DFT results

According to r2SCAN+rVV10, a monoclinic ordered CdSnSb0.5P1.5(001) slab (C2) (half a plane of Sb termination above Cd, from the bulk band edges) has a surface EA of 4.12 eV. At the DFT-r2SCAN level, a cubic Mg6MnS8(100) slab (Fm-3m) (S termination above Mg4S2, from the bulk band edges) shows a surface EA of 4.68 eV. According to DFT-r2SCAN, an orthorhombic CuLaN4Zr2(130) slab (Cmcm) (half a plane of Cu termination above LaN, from the bulk band edges) has a surface EA of 2.92 eV. At the DFT-HSE06 level, a cubic La2O4Sr(100) slab (Fd-3m) (half a plane of Sr termination above 2 O, from the bulk band edges) shows a surface EA of 0.24 eV. According to DFT-r2SCAN, an orthorhombic Pb3SeTe2(010) slab (Pmmn) (6.4 Å film) has a surface EA of 3.09 eV. At the DFT-r2SCAN level, an orthorhombic Pt2ScSn2V(001) slab (Pmn2_1) (half a plane of Pt termination above ScVSn2, from the bulk band edges) shows a surface EA of 3.83 eV. At the DFT-r2SCAN level, a wurtzite copper hydride(10-10) slab (CuH termination above CuH, from the bulk band edges) shows a surface EA of 3.83 eV. According to DFT-r2SCAN, a tetragonal AgBiF4(112) slab (I4_1/amd) (F termination above F and AgBi, from the bulk band edges) has a surface EA of 3.14 eV. According to DFT-HSE06, the (110) surface of Cd3BeSe4 (P-43m) (ending in CdBeSe2 over Se, from the bulk band edges) has a surface EA of 4.29 eV. At the r2SCAN+rVV10 level, a triclinic CaF6Sn2(011) slab (P-1) (SnF termination above F, F and CaF, from the bulk band edges) shows a surface EA of 2.87 eV. According to DFT-HSE06, the (100) surface of BiInS (C2/m) (ending in S over Bi, from the bulk band edges) has a surface EA of 3.99 eV. At the DFT-HSE06 level, a rutile vanadium dioxide(110) slab (6.4 Å film) (remark: doubtful) shows a surface EA of 5.22 eV.